DFT results

ZnSe [R3m]
functional: DFT-PBEsol
cell volume V (hexagonal axes): 536.6 Å³
number of formula units Z: 12

ordered Hf2CTe0.5Se0.5 [No. 187]
functional: r2SCAN+rVV10
conventional cell volume (8 atoms): 132.2 Å³

Cd2HgZn3Se6 [No. 156]
functional: PET-OMat-S (machine-learned potential)
cell volume V (12 atoms): 321.9 Å³

wurtzite tin monocarbide
functional: PET-OMAD-S (machine-learned potential)
volume of the unit cell (4 atoms): 63.78 Å³
volume per atom: 15.94 Å³

FeCoPCl [No. 25]
functional: rev-vdW-DF2
volume of the unit cell: 64.24 Å³
number of formula units Z: 1

Ga2LaYO6 [R32]
functional: DFT-r2SCAN
cell volume (hexagonal axes, Z = 3): 342.0 Å³
volume per atom: 11.40 Å³

Zn3SSe2 [Immm]
functional: rev-vdW-DF2
cell volume (Z = 2): 221.0 Å³

ordered InSb0.25P0.75 [No. 215]
functional: MACE-MPA-0 (machine-learned potential)
volume of the unit cell (8 atoms): 230.8 Å³
volume per atom: 28.85 Å³

Sc3Tl2InSe6 [C2/m]
functional: HISS
unit cell volume: 622.8 Å³
number of atoms in the cell: 24

LuBi2O4I [No. 123]
functional: PET-OMat-S+D3(BJ) (machine-learned potential)
unit cell volume: 142.6 Å³
number of atoms in the cell: 8
volume per atom: 17.82 Å³

NbVO5 [P21/m]
functional: SCAN+rVV10
remark: doubtful: the cell isn't fully relaxed
conventional cell volume: 165.5 Å³
number of atoms in the cell: 14

Sn2GeSi [C2]
functional: PET-MAD-S 1.6 (machine-learned potential)
cell volume (16 atoms): 443.9 Å³

La2YAlC [No. 123]
functional: DFT-r2SCAN
volume of the unit cell (5 atoms): 134.3 Å³

ordered Zn0.5Cd0.5Ni2O4 [No. 216]
functional: MACE-MPA-0 (machine-learned potential)
cell volume (56 atoms): 605.5 Å³

AgSi2As3 [Cc]
functional: DFT-r2SCAN
unit-cell volume: 533.6 Å³
number of formula units Z: 4
volume per atom: 22.24 Å³

zinc-blende aluminium arsenide
functional: DFT-r2SCAN
unit cell volume (8 atoms): 183.6 Å³

C [Ia-3]
functional: PET-OMat-S (machine-learned potential)
unit cell volume: 90.15 Å³
number of atoms in the cell: 16

BaPdScTe3 [No. 11]
functional: r2SCAN+rVV10
conventional cell volume (12 atoms): 364.8 Å³

Sb2Te3 (diantimony tritelluride) [No. 166]
functional: PBE+D3(BJ)
unit-cell volume (hexagonal axes): 471.5 Å³
number of formula units Z: 3
volume per atom: 31.43 Å³

CaMgO2 (calcium magnesium dioxide) [No. 59]
functional: DFT-r2SCAN
unit cell volume: 92.87 Å³
number of formula units Z: 2

SrIn2P2 [No. 194]
functional: r2SCAN+rVV10
cell volume: 260.6 Å³
number of atoms in the cell: 10

Tl2SnCd2Te4 [C2/m]
functional: DFT-r2SCAN
cell volume (Z = 2): 613.4 Å³

NaSc3(H2PO3)6(HPO3)2 [P-1]
functional: DFT-r2SCAN
volume of the conventional unit cell: 575.0 Å³
number of atoms in the cell: 50
volume per atom: 11.50 Å³

TaMn4Cd [F-43m]
functional: MACE-MPA-0 (machine-learned potential)
cell volume: 323.1 Å³
number of atoms in the cell: 24
volume per atom: 13.46 Å³